Calculated properties

NaAuCO3 (P6_3/mcm) was studied in r²SCAN, where its unit cell volume (36 atoms) equals 721.8 Å³.
Within r²SCAN, Hf3NiCu2Ga3 (P-62m) is found to have a unit cell volume (9 atoms) of 139.9 Å³ and a volume per atom of 15.54 Å³.
Within r2SCAN+rVV10, SbAsS3 (Pnma) is found to have a unit cell volume of 466.4 Å³ and a number of formula units Z of 4.
Within GGA-PBEsol, InAuPdCu (P3m1) is found to have a unit cell volume (4 atoms) of 73.97 Å³ and a volume per atom of 18.49 Å³.
HgTlF6 (P-1) was studied in r2SCAN+D3(BJ), where its unit cell volume equals 123.1 Å³ and its number of atoms in the cell equals 8.
ordered ZnSe0.2S0.8 (I-4) was studied in HSE06+D3, where its unit cell volume equals 395.6 Å³ and its number of atoms in the cell equals 20.
SmLaMn10 (Immm) was studied in GGA-PBE, where its unit cell volume equals 382.6 Å³ and its number of formula units Z equals 2.
HfZrAg8 (C2/m) was studied in GGA-PBEsol, where its unit cell volume equals 348.9 Å³, its number of formula units Z equals 2 and its volume per atom equals 17.45 Å³.
KAg2BiS3 (P-1) was studied in r2SCAN+rVV10, where its unit cell volume (Z = 4) equals 689.9 Å³ and its volume per atom equals 24.64 Å³.
YAl4GaN6 (C2) was studied in MACE-MPA-0 (machine-learned potential), where its unit cell volume equals 235.3 Å³ and its number of atoms in the cell equals 24.
Within PET-OMat-S (machine-learned potential), FePd2Cu (I4/mmm) is found to have a unit cell volume of 110.5 Å³ and a number of formula units Z of 2.
Within GGA-PBEsol, sodium yttrium oxide (R-3m) is found to have a unit cell volume (hexagonal axes, 12 atoms) of 163.9 Å³.
Within MACE-MPA-0 (machine-learned potential), SnCd2SSe2 (P3m1) is found to have a unit cell volume (6 atoms) of 144.7 Å³ and a volume per atom of 24.11 Å³.
Within HSE, BaYCuS3 (Cmcm) is found to have a unit cell volume (24 atoms) of 556.3 Å³.
Pt5Ag (P4/mmm) was studied in PET-MAD-S 1.6 (machine-learned potential), where its unit cell volume equals 94.02 Å³ and its number of formula units Z equals 1.
Sr39LaCu15HgO64 (P1) was studied in r2SCAN+U, where its unit cell volume equals 1714 Å³ and its number of formula units Z equals 1.
Within HSE, In4PAs3 (Pmn2_1) is found to have a unit cell volume of 444.0 Å³ and a number of formula units Z of 2.
KAg3ZrSe4 (P-43m) was studied in HISS, where its unit cell volume (9 atoms) equals 277.0 Å³.
Within GGA-PBE, Ta4RuNi (I422) is found to have a unit cell volume (12 atoms) of 198.2 Å³.
GaInO3 (R-3) was studied in r²SCAN, where its unit cell volume (hexagonal axes) equals 333.8 Å³, its number of formula units Z equals 6 and its volume per atom equals 11.13 Å³.
PdNiGeSi (Pmn2_1) was studied in GGA-PBE, where its unit cell volume (Z = 2) equals 115.7 Å³.
TaPt3Ni (C2/c) was studied in GGA-PBEsol, where its unit cell volume (Z = 4) equals 290.2 Å³.
Zr4CoPt (I422) was studied in GGA-PBEsol, where its unit cell volume equals 224.0 Å³, its number of formula units Z equals 2 and its volume per atom equals 18.67 Å³.
Mg2GeSi (Amm2) was studied in r2SCAN-L, where its unit cell volume equals 151.1 Å³, its number of atoms in the cell equals 8 and its volume per atom equals 18.89 Å³.
stannite Cu2ZnSiTe4 (I-42m) was studied in r2SCAN+rVV10, where its unit cell volume equals 418.9 Å³ and its number of atoms in the cell equals 16.
Within SOGGA, CeCu3B2 (P6/mmm) is found to have a unit cell volume (Z = 1) of 70.62 Å³ and a volume per atom of 11.77 Å³.
Within r²SCAN, Li3NbS2Se2 (Cmm2) is found to have a unit cell volume (16 atoms) of 465.0 Å³.
potassium bismuth sulfide (R-3m) was studied in GGA-PBE, where its unit cell volume (hexagonal axes, 12 atoms) equals 336.8 Å³.
ZrTi (Amm2) was studied in r²SCAN, where its unit cell volume equals 407.8 Å³ and its number of formula units Z equals 10.
Within MACE-MPA-0 (machine-learned potential), lutetium tantalate (P-4m2) is found to have a unit cell volume (6 atoms) of 66.96 Å³.
Ni (Fm-3m) was studied in ADP (force field), where its unit cell volume equals 43.61 Å³ and its number of atoms in the cell equals 4.
Al4PAs3 (Amm2) was studied in GGA-PBEsol, where its unit cell volume equals 356.5 Å³, its number of formula units Z equals 2 and its volume per atom equals 22.28 Å³.